DFT results

DFT (r2SCAN) run on monoclinic Ba8Pt4Au (space group Cm) finished: resistivity times mean free path along worst axis = 112 ×10⁻¹⁶ Ω m²
DFT (r2SCAN) run on orthorhombic Y2Ni3Si5 (space group Ibam) finished: resistivity times mean free path along worst axis = 36.0 ×10⁻¹⁶ Ω m²
DFT (r2SCAN) run on MnFePd4Ga2 (space group P4/mmm) finished: resistivity times mean free path along worst axis = 11.3 ×10⁻¹⁶ Ω m², spin polarisation of current = 59 %
DFT (r2SCAN) run on tetragonal Sr2AuAl4Si3 (space group P-4m2) finished: resistivity times mean free path along worst axis = 182 ×10⁻¹⁶ Ω m²
DFT (r2SCAN) run on monoclinic Ba2AgAl2 (space group C2/c) finished: resistivity times mean free path along worst axis = 57.7 ×10⁻¹⁶ Ω m²
DFT (r2SCAN) run on monoclinic Zr6MoIn5 (space group P2/m) finished: resistivity times mean free path along worst axis = 25.9 ×10⁻¹⁶ Ω m²
DFT (r2SCAN) run on monoclinic SrPd2Sn3 (space group C2/m) finished: resistivity times mean free path along worst axis = 35.8 ×10⁻¹⁶ Ω m²
r²SCAN+rVV10 run on rhombohedral Sn4SbP2 (space group R-3m) finished: resistivity times mean free path along worst axis = 33.9 ×10⁻¹⁶ Ω m²
DFT (r2SCAN) run on Nb4MoMn (space group P4/mmm) finished: resistivity times mean free path along worst axis = 16.1 ×10⁻¹⁶ Ω m²
DFT (r2SCAN) run on orthorhombic ScNi5B2 (space group Immm) finished: resistivity times mean free path along worst axis = 16.0 ×10⁻¹⁶ Ω m²
DFT (r2SCAN) run on orthorhombic Ba3Mg2Sn9 (space group Immm) finished: resistivity times mean free path along worst axis = 49.6 ×10⁻¹⁶ Ω m²
DFT (r2SCAN) run on orthorhombic MgAg2Zn10 (space group Fmmm) finished: resistivity times mean free path along worst axis = 15.5 ×10⁻¹⁶ Ω m²